At the r²SCAN level, TaGaBa2O6 [Fm-3m] shows a volume of the unit cell (Z = 4) of 524.0 Å³.